## Bi2Mo3O12 (P21/c), (010) surface, ending in O over 5 O
r2SCAN results
Δz of surface O (positive away from the slab center): 0.02 Å

## GaP
AM05 results
bulk modulus: 82 GPa
measured: bulk modulus = 88.3 GPa

## triclinic ZrSe<sub>2</sub>IBr (P-1)
r2SCAN+rVV10 shifted to the HSE06 gap results
principal refractive index at 589 nm (axis inclined 7° to c): 2.76
principal refractive index at 589 nm (35° from b): 2.83
principal refractive index at 589 nm (58° from a): 3.01

## orthorhombic Cu<sub>3</sub>SbTe<sub>4</sub> (Pmm2), ordered Amm2 structure
HSE06 results
D(E) averaged from about 0.4 eV below to about 0.4 eV above E<sub>F</sub>: 0.315 states/eV per atom